Calculated properties

Crystal  Symmetry  Method  Remark  Result
GeVF4  Pmn21  r2SCAN+U  has imaginary modes  lowest phonon frequency ω_min (imaginary shown as negative) -54 1/cm; highest phonon frequency ω_max 537 1/cm; highest zone-centre LO frequency 536 1/cm
NiCoAsO6  No. 163  r2SCAN+U  has imaginary modes  lowest phonon frequency ω_min (imaginary shown as negative) -209 1/cm
Ta3VO8  Cm  r2SCAN+U  has imaginary modes  lowest phonon frequency ω_min (imaginary shown as negative) -183 1/cm
Lu2MoO6  I41/acd  r2SCAN  has imaginary modes  lowest phonon frequency ω_min (imaginary shown as negative) -19 1/cm; highest phonon frequency ω_max 911 1/cm